DFT results

[HISS] PbNiO3 (space group R-3, rhombohedral) (remark: doubtful: it relaxed to a cell whose proportions differ from the given one's by over 8%): VRH shear modulus G = 17.85 GPa, Young's modulus (Voigt–Reuss–Hill average) = 43.47 GPa, elastic constant C11 = 165.9 GPa, elastic constant C12 = 45.87 GPa, elastic constant C13 = 2.24 GPa, elastic constant C33 = 2.99 GPa
[dielectric-dependent PBE0] interface between a-Zr0.8Si0.2O2 and Si (remark: a learned potential made the glass; this method failed its lab check): calculated E_g,ins = 6.101 eV
[r2SCAN] VSr2PO7 (space group Cm, monoclinic), La atom occupying a Sr lattice site, site fraction 1/6: substitutional energy = -0.34 eV
[r2SCAN] SnPbCs (space group P4/nmm, tetragonal): nearest-neighbour bond length d(Pb–Sn) = 3.15 Å, nearest-neighbour bond length d(Cs–Sn) = 3.99 Å
[r2SCAN] Co2FeHf4 (space group R-3m, rhombohedral): number of electrons in occupied 5d states per Hf atom = 3.1, E_F-referenced center of mass of the occupied Hf 5d partial DOS = -2.35 eV, number of electrons in occupied 3d states per Fe atom = 6.9, E_F-referenced center of mass of the occupied Fe 3d partial DOS = -1.76 eV, number of electrons in occupied 3d states per Co atom = 7.8, E_F-referenced center of mass of the occupied Co 3d partial DOS = -2.36 eV
[r2SCAN] Ni6Sc12Si(211) surface (space group Im-3, cubic): surface formation energy = 1.43 J/m2
[HSE06 + spin-orbit coupling] VCdNaO4 (space group Cmcm, orthorhombic), n-type carriers: maximum power factor per unit relaxation time (PF/τ) at room temperature = 11 ×10¹⁰ W/(m K² s), maximum power factor per unit relaxation time (PF/τ) at 600 K = 24 ×10¹⁰ W/(m K² s), maximum power factor per unit relaxation time (PF/τ) at 900 K = 26 ×10¹⁰ W/(m K² s)
[HSE12] MnTa2 (space group I4/mmm, tetragonal), neutral Ta vacancy, 27 atoms/cell: N(E) within ~0.4 eV of E_F = 0.455 states/eV per atom
[HSE06] γ''-Ni3Nb, -1% strain applied along the [001] axis: N(E) within ~0.2 eV of E_F = 0.278 states/eV per atom, mean carrier speed at the Fermi energy = 5.976 10⁵ m/s, strain energy E_s = 0.891 meV atom⁻¹, uniaxial stress σ (positive in tension) = -2.356 GPa
[r2SCAN] Ag2Al2SeS3 (space group C2), (110) surface, ending in Se over Al and, on the other side, ending in Ag over S: γ_avg = 0.50 J/m2, mean tensile surface stress averaged over in-plane directions = 0.0 N/m
[r2SCAN+rVV10] ordered Cs0.5Li0.5HgCl3 (space group R-3, rhombohedral): electron effective mass m_n* (density of states) = 0.67 m_0, effective density of states in the conduction band at room temperature = 1.4e+19 per cm³, energy separation between the two lowest conduction bands = 0.85 eV, effective mass of a hole (m*_h) = 5.0 m_0, m_dh* = 14 m_0, effective density of states for holes at room temperature = 1.3e+21 per cm³
[r2SCAN] LaSiTe3(011) surface (space group P21/c, monoclinic): E_vac − E_VBM = 5.14 eV
[DD-RSH-CAM] Ba2AgLiTe2F2 (space group P-4m2), +6.75% shear strain between [001] and [100]: calculated energy band gap = 3.38 eV
[r2SCAN+rVV10] Sr3BaSb2O (space group I4mm, tetragonal), for T = 300 K: frequency at 50% cumulative lattice thermal conductivity for 100 nm grains = 56 cm-1, frequency at 90% cumulative lattice thermal conductivity for 100 nm grains = 154 cm-1
[r2SCAN] GaRhZr (space group P-62m, hexagonal): density ρ = 8.63 g/cm3, ΔE vs. competing phases = -27 meV atom⁻¹, cohesion energy = 5.56 eV atom⁻¹, electronic DOS g(E_F) = 0.51 per eV per atom
[r2SCAN with HSE06 band edges] GaPtTa (space group F-43m, cubic), Ge atom occupying a Ga lattice site, in the growth environment that most promotes this defect (remark: further charges may be stable): formation energy at the VBM for charge state +1 = -1.01 eV, formation energy at the VBM for charge state 0 = 0.61 eV